First-principles data

With PBEsol+DMFT, we obtain for the Nb4N5 (110) surface in I4/m (4.8 Å thick film) an electronic heat capacity coefficient γ of 6.984 mJ/(mol K²).

With PBEsol+DMFT, we obtain for CsCl-type RhZn (constrained to the RhAl lattice) an electronic heat capacity coefficient γ of 2.522 mJ/(mol K²).

Calculations on BaNiGa2 in R-3m with PBEsol+DMFT yield an electronic heat capacity coefficient γ of 6.972 mJ/(mol K²).

With PBEsol+DMFT, we obtain for FeIr5 in Cmmm (under uniaxial strain of -1.2% in the [100] direction) an electronic heat capacity coefficient γ of 23.736 mJ/(mol K²).

Calculations on the Ti6Sn2O (0001) surface in P-3m1 (4.7 Å thick film) with PBEsol+DMFT yield an electronic heat capacity coefficient γ of 32.022 mJ/(mol K²).

With PBEsol+DMFT, we obtain for TiMoCo6 in P4/mmm an electronic heat capacity coefficient γ of 22.856 mJ/(mol K²).

Calculations on NbCo2 in P63/mmc (+1.6% biaxial strain in the (0001) plane, other dimensions held) with PBEsol+DMFT yield an electronic heat capacity coefficient γ of 17.952 mJ/(mol K²). Experimentally, unstrained NbCo2 (MgCu2 type, Fd-3m) has a Sommerfeld coefficient of 18.9 mJ/(mol K²).

With PBEsol+DMFT, we obtain for Sc3FeGa3Ge2 in P-62m an electronic heat capacity coefficient γ of 9.324 mJ/(mol K²).

Calculations on Ti3Ge in Pm-3n with PBEsol+DMFT yield an electronic heat capacity coefficient γ of 18.128 mJ/(mol K²).

Calculations on WRuIrCo in Pmmm with PBEsol+DMFT yield an electronic heat capacity coefficient γ of 5.100 mJ/(mol K²).

Calculations on V2ReS3Se3 in Cm with PBEsol+DMFT yield an electronic heat capacity coefficient γ of 23.148 mJ/(mol K²).

Calculations on Ti3Cr2N4 in C2/m (at p = 4 GPa) with PBEsol+DMFT yield an electronic heat capacity coefficient γ of 13.950 mJ/(mol K²).

Calculations on Nb3Se2 in I4/mmm with PBEsol+DMFT yield an electronic heat capacity coefficient γ of 5.120 mJ/(mol K²).

With PBEsol+DMFT, we obtain for Ni3Ge in Imma (constrained to the Pt3Ge lattice) (remark: doubtful: the result may have an error that comes from the set-up or the analysis) an electronic heat capacity coefficient γ of 6.688 mJ/(mol K²).

With PBEsol+DMFT, we obtain for the Co2PtNi3Al6 (100) surface in P2/m (6.1 Å thick film) an electronic heat capacity coefficient γ of 25.15 mJ/(mol K²).

With PBEsol+DMFT, we obtain for CuAl2-type FeSn2 (-2.4% equibiaxial strain in (001)) an electronic heat capacity coefficient γ of 34.08 mJ/(mol K²).

With PBEsol+DMFT, we obtain for TaMoCoPt in P-1 an electronic heat capacity coefficient γ of 6.692 mJ/(mol K²).

With PBEsol+DMFT, we obtain for IrNi5 in P-62m (at p = 16 GPa) an electronic heat capacity coefficient γ of 45.720 mJ/(mol K²).

Calculations on MoTaSnSe6 in P3m1 with PBEsol+DMFT yield an electronic heat capacity coefficient γ of 7.812 mJ/(mol K²).

Calculations on PdNi6Si4 in P3m1 with PBEsol+DMFT yield an electronic heat capacity coefficient γ of 18.13 mJ/(mol K²).

Calculations on V3In in Pm-3n (on the lattice of Ta3In) with PBEsol+DMFT yield an electronic heat capacity coefficient γ of 73.44 mJ/(mol K²).

Calculations on CoGa2 in P4/mmm with PBEsol+DMFT yield an electronic heat capacity coefficient γ of 4.755 mJ/(mol K²).

With PBEsol+DMFT, we obtain for AlRuPdIn in F-43m an electronic heat capacity coefficient γ of 4.020 mJ/(mol K²).

Calculations on TiVGe in I4/mmm with PBEsol+DMFT yield an electronic heat capacity coefficient γ of 4.917 mJ/(mol K²).